Compound & Symmetry & Case & Functional & Remark & Formation energy ΔE_f with the Fermi level at the center of the bandgap [eV] \\
\hline
Pt1 Sb1 Tb1 & F-43m & interstitial H (H_i), growth conditions giving the lowest defect formation energy & r²SCAN with HSE06 band edges & - & 1.63 \\
ordered Mg0.5Zn0.5Se0.5S0.5 & R3m & Li at the Mg position (Li_Mg), growth conditions giving the lowest defect formation energy & r²SCAN with HSE06 band edges & further charges may be stable & -0.06 \\
O6 Pt1 Sr3 Zn1 & R-3c & N at the O position (N_O), growth conditions giving the lowest defect formation energy & r²SCAN with HSE06 band edges & - & 3.22 \\
Bi2Te2O5(TeO3)2 & P21/c & Bi on Te's site, site 4e at 0.18 0.64 0.07, in the growth that favours it most & r²SCAN with HSE06 band edges & - & 0.44 \\
monoclinic Y2O3 & C2/m & interstitial O, in the growth that favours it most & r²SCAN with HSE06 band edges & further charges may be stable & 0.93 \\
Os1 Te2 & Pnnm & Se at the Te position (Se_Te), growth conditions giving the lowest defect formation energy & r²SCAN with HSE06 band edges & - & 0.31 \\
As4 Cd2 Si1 & Pnma & Ge at the As position (Ge_As), 4c site (0.11, 0.25, 0.43), most favorable growth conditions for this defect & r²SCAN with HSE06 band edges & - & 0.44 \\
ordered Mg0.5Cd0.25Zn0.25O & I-42m & Al at the Mg position (Al_Mg), growth conditions giving the lowest defect formation energy & r²SCAN with HSE06 band edges & further charges may be stable & -1.02 \\